With PBE, we obtain for α-Ti a unit-cell volume (2 atoms) of 34.59 Å³.

With PBEsol, we obtain for tetragonal InFe2O (space group I4_1/amd, no. 141) (remark: not the ground state) a unit-cell volume of 244.3 Å³ and a number of formula units Z of 4.

With MACE-MPA-0 (machine-learned potential), we obtain for 2H-Si a unit cell volume of 82.25 Å³ and a number of atoms in the cell of 4.

With PBE, we obtain for hcp Pd (space group P63/mmc) a cell volume (2 atoms) of 30.82 Å³ and a volume per atom of 15.41 Å³.

With PBEsol, we obtain for monoclinic ZnCd5S5Se (space group P2, no. 3) a volume of the conventional unit cell (12 atoms) of 291.6 Å³.

Calculations on lithium niobate-type ZnGeO3 with r2SCAN yield a unit cell volume (hexagonal axes, Z = 6) of 285.8 Å³.

Calculations on tetragonal NbK2F4 (space group I4/mmm, no. 139) with HSE06 (remark: doubtful: it relaxed to a cell whose proportions differ from the given one's by over 8%) yield a unit-cell volume (14 atoms) of 257.4 Å³.

With mBEEF, we obtain for orthorhombic K4FrBr5 (space group Immm, no. 71) a unit cell volume (20 atoms) of 802.4 Å³ and a volume per atom of 40.12 Å³.

With r2SCAN+rVV10, we obtain for Ba2GeN (space group P21/c) a unit cell volume of 937.9 Å³, a number of atoms in the cell of 32 and a volume per atom of 29.31 Å³.

With HSE06, we obtain for tetragonal SnAu2Ag2Sb (space group P4mm, no. 99) a unit cell volume (Z = 1) of 123.5 Å³.

With r2SCAN, we obtain for hexagonal Ba3CoC3N3 (space group P6_3/m, no. 176) a conventional cell volume (20 atoms) of 411.4 Å³.

With PET-MAD-S 1.6 (machine-learned potential), we obtain for hexagonal PdTiSi (space group P-62m, no. 189) a volume of the conventional unit cell (Z = 3) of 132.6 Å³.

Calculations on tetragonal Sn2OsZrHf (space group I4mm, no. 107) with r2SCAN yield a unit cell volume (Z = 2) of 219.2 Å³.

With PBEsol, we obtain for Si2CGe (space group Pmc21) a cell volume of 119.1 Å³ and a number of atoms in the cell of 8.

Calculations on hexagonal GaScMg (space group P6_3/mmc, no. 194) with PBEsol yield a volume of the conventional unit cell of 112.7 Å³, a number of formula units Z of 2 and a volume per atom of 18.78 Å³.

Calculations on cubic AuPt3Sc4 (space group Im-3m, no. 229) with r2SCAN yield a unit cell volume (Z = 2) of 289.4 Å³.

Calculations on tetragonal Ga2Ir2Mg (space group P4/mbm, no. 127) with PBEsol yield a volume of the conventional unit cell of 150.8 Å³ and a number of atoms in the cell of 10.

Calculations on rhombohedral MoF3 (space group R-3c, no. 167) with PBE yield a conventional cell volume (hexagonal axes, 24 atoms) of 383.3 Å³.

Calculations on InO (space group I4/mmm) with MACE-MPA-0+D3(BJ) (machine-learned potential) yield a cell volume V (8 atoms) of 148.9 Å³.

With PET-MAD-S 1.6 (machine-learned potential), we obtain for CdHg3Te4 (space group R3m) a cell volume V (hexagonal axes) of 851.0 Å³ and a number of atoms in the cell of 24.

Calculations on monoclinic ScNaP2O7 (space group C2, no. 5) with PBEsol yield a volume of the unit cell of 259.9 Å³ and a number of formula units Z of 2.

Calculations on cubic RuK2Br6 (space group Fm-3m, no. 225) with SevenNet-l3i5 (machine-learned potential) yield a volume of the conventional unit cell of 1170 Å³, a number of formula units Z of 4 and a volume per atom of 32.49 Å³.

With r2SCAN+rVV10, we obtain for rhombohedral Y3CaK3Te7 (space group R3m, no. 160) a unit-cell volume (hexagonal axes) of 1465 Å³ and a number of atoms in the cell of 42.

Calculations on monoclinic ordered K0.5Rb0.5AlS2 (space group Pm, no. 6) with r2SCAN yield a volume of the conventional unit cell of 244.8 Å³, a number of atoms in the cell of 8 and a volume per atom of 30.60 Å³.

Calculations on monoclinic MnAgF4 (space group C2/m, no. 12) with r2SCAN+U+rVV10 yield a unit cell volume (12 atoms) of 168.0 Å³.

Calculations on orthorhombic In4PAs2Sb (space group Amm2, no. 38) with optB88-vdW yield a cell volume of 494.2 Å³ and a number of formula units Z of 2.

Calculations on SrCaAsBr (space group P4/mmm) with PET-MAD-S 1.6 (machine-learned potential) yield a volume of the unit cell (4 atoms) of 117.6 Å³.

With r2SCAN, we obtain for monoclinic BiP (space group C2/m, no. 12) a unit cell volume of 241.1 Å³, a number of atoms in the cell of 8 and a volume per atom of 30.14 Å³.

Calculations on monoclinic Lu2Na2SO3 (space group C2, no. 5) with r2SCAN (remark: doubtful: the cell's symmetry or starting geometry may have kept it from a lower structure) yield a unit cell volume of 246.1 Å³ and a number of formula units Z of 2.

With r2SCAN+U+rVV10, we obtain for RbTiCl3 (space group C2/m) a unit cell volume (Z = 4) of 530.6 Å³.

With r2SCAN+rVV10, we obtain for Mg3ZnCl8 (space group R-3m) a unit cell volume (hexagonal axes) of 785.9 Å³ and a number of atoms in the cell of 36.

With HSE06, we obtain for cubic Ti3Mn2O8 (space group P4_332, no. 212) a cell volume of 620.4 Å³, a number of formula units Z of 4 and a volume per atom of 11.93 Å³.